Calculated properties

1. VRhCa2O6 (P21/c): r2SCAN unit cell volume (20 atoms) 217.6 Å³